DFT results

compound & space group & functional & remark & result & experiment \\
\hline
ZnAl$_{2}$HfN$_{4}$ & I-42m & r²SCAN & - & D$_{calc}$ 6.201 g/cm^3; average nearest-neighbor distance ⟨d$_{NN}$⟩ 1.943 Å; cell parameter a 4.500 Å; length of lattice vector c 9.357 Å; ⟨d$_{NN}$⟩ (Hf site, 4-fold coordination) 2.042 Å & - \\
V$_{2}$MoS$_{6}$ & C2/m & r2SCAN+rVV10 & - & D$_{calc}$ 4.16 g/cm^3; decomposition energy (negative if stable) 109 meV atom⁻¹; cohesive energy E$_{c}$ 4.74 eV/atom; total DOS at the Fermi energy 0.38 per eV per atom & - \\
SrCa$_{3}$Sn$_{4}$O$_{12}$ & Pm & r2SCAN+rVV10 & - & D$_{calc}$ 5.81 g/cm^3; decomposition energy (negative if stable) 8 meV atom⁻¹; cohesive energy E$_{c}$ 5.40 eV/atom & - \\
Ni3CoSn3 & Cm & GGA-PBEsol & - & D$_{calc}$ 8.951 g/cm^3; average nearest-neighbor distance ⟨d$_{NN}$⟩ 2.452 Å; cell parameter a 11.91 Å; b 3.968 Å; length of lattice vector c 4.956 Å; interaxial angle β in the conventional cell 110.5 deg & - \\
amorphous aluminum silicon calcium oxide (Al$_{0.67}$Si$_{0.28}$Ca$_{0.05}$O$_{1.615}$) & - & r2SCAN+rVV10 & a learned potential made the glass & material density 2.908 g/cm^3; tensile modulus 115.174 GPa; average number of nearest neighbors per cation 4.459; average bond distance 1.799 Å; formation energy relative to the pure elements -3.140 eV/atom & - \\
Mg$_{3}$TeO$_{6}$ & R-3 & r²SCAN & - & D$_{calc}$ 4.47 g/cm^3; decomposition energy (negative if stable) -49 meV atom⁻¹; cohesive energy E$_{c}$ 4.78 eV/atom & density 4.47 g/cm³ (rhombohedral Mg3TeO6 type, X-ray density) \\
Ru$_{3}$Al$_{2}$Te & P4/nmm & r²SCAN & - & D$_{calc}$ 7.62 g/cm^3; decomposition energy (negative if stable) 190 meV atom⁻¹; cohesive energy E$_{c}$ 5.11 eV/atom; total DOS at the Fermi energy 0.87 per eV per atom & - \\
Ba$_{2}$PrNbO$_{6}$ & R-3 & r²SCAN & - & D$_{calc}$ 6.25 g/cm^3 & Ba2PrNbO6 (Fm-3m): density 6.462 g/cm³ \\
Ti$_{4}$N$_{3}$ & P2/c & r²SCAN & - & D$_{calc}$ 5.13 g/cm^3; decomposition energy (negative if stable) -3 meV atom⁻¹; cohesive energy E$_{c}$ 6.50 eV/atom; total DOS at the Fermi energy 0.44 per eV per atom & - \\
BaB$_{3}$C$_{2}$N & Pmma & r²SCAN & - & D$_{calc}$ 3.75 g/cm^3; decomposition energy (negative if stable) 183 meV atom⁻¹; cohesive energy E$_{c}$ 6.27 eV/atom; total DOS at the Fermi energy 0.06 per eV per atom & - \\
CaLaMn$_{2}$O$_{6}$ & Pmn2$_{1}$ & r2SCAN+U & - & D$_{calc}$ 5.68 g/cm^3 & La0.5Ca0.5MnO3 (alloy, orthorhombic perovskite, Pnma): density 5.69 g/cm³ (powder XRD Rietveld) \\
Hg$_{2}$Ni$_{3}$TeO$_{8}$ & R-3m & r2SCAN+U & - & D$_{calc}$ 7.90 g/cm^3; decomposition energy (negative if stable) 29 meV atom⁻¹ & - \\
Ta$_{11}$NiSi$_{24}$ & C2 & r²SCAN & - & D$_{calc}$ 8.81 g/cm^3; decomposition energy (negative if stable) 60 meV atom⁻¹; cohesive energy E$_{c}$ 6.06 eV/atom; total DOS at the Fermi energy 0.28 per eV per atom & - \\
WGaSi & C2 & r²SCAN & - & D$_{calc}$ 10.94 g/cm^3; decomposition energy (negative if stable) 60 meV atom⁻¹; cohesive energy E$_{c}$ 5.29 eV/atom; total DOS at the Fermi energy 0.42 per eV per atom & - \\
Ta-Co-Al-Si amorphous alloy (22 at.% Co, 9 at.% Al and 8 at.% Si, balance Ta) & - & r²SCAN & a learned potential made the glass; some cells are partly ordered & material density 13.4 g/cm^3 & - \\
TaMn$_{2}$SiC$_{2}$ & P6$_{3}$/mmc & r²SCAN & - & D$_{calc}$ 8.45 g/cm^3; decomposition energy (negative if stable) 181 meV atom⁻¹; cohesive energy E$_{c}$ 5.94 eV/atom; total DOS at the Fermi energy 0.24 per eV per atom & - \\
Nb$_{4}$B$_{3}$C$_{2}$ & Cmcm & r²SCAN & - & D$_{calc}$ 7.42 g/cm^3; decomposition energy (negative if stable) -2 meV atom⁻¹; cohesive energy E$_{c}$ 7.38 eV/atom; total DOS at the Fermi energy 0.18 per eV per atom & - \\
amorphous W50Ir40Ta10 & - & r²SCAN & a learned potential made the glass & material density 19.5 g/cm^3 & - \\
Sc2WOs4IrB2 & P4/mbm & r²SCAN & - & D$_{calc}$ 15.21 g/cm^3; decomposition energy (negative if stable) 20 meV atom⁻¹; cohesive energy E$_{c}$ 7.35 eV/atom; total DOS at the Fermi energy 0.40 per eV per atom & - \\
ScW$_{4}$C$_{5}$ & P6$_{3}$/mmc & r²SCAN & - & D$_{calc}$ 13.12 g/cm^3; decomposition energy (negative if stable) 24 meV atom⁻¹; cohesive energy E$_{c}$ 7.67 eV/atom; total DOS at the Fermi energy 0.31 per eV per atom & - \\
Ti6InSi & P-6m2 & r²SCAN & - & D$_{calc}$ 5.34 g/cm^3 & - \\
Sc$_{4}$Co$_{7}$Ge$_{6}$ & Im-3m & r²SCAN & - & D$_{calc}$ 7.18 g/cm^3; decomposition energy (negative if stable) -27 meV atom⁻¹; cohesive energy E$_{c}$ 4.80 eV/atom; total DOS at the Fermi energy 0.30 per eV per atom & - \\
Co$_{3}$Rh$_{2}$Pt & P6$_{3}$22 & r²SCAN & - & D$_{calc}$ 12.41 g/cm^3; decomposition energy (negative if stable) 60 meV atom⁻¹; cohesive energy E$_{c}$ 5.14 eV/atom; total DOS at the Fermi energy 0.94 per eV per atom & - \\
MgCd$_{3}$Te$_{4}$ & P2$_{1}$/m & r²SCAN & - & D$_{calc}$ 6.436 g/cm^3; average nearest-neighbor distance ⟨d$_{NN}$⟩ 2.915 Å; cell parameter a 7.437 Å; b 4.283 Å; length of lattice vector c 14.33 Å; interaxial angle β in the conventional cell 99.69 deg & - \\